Computed values

triclinic Ge(OH)Br (#2) by r2SCAN+rVV10 => cell volume (8 atoms) 141.4 Å³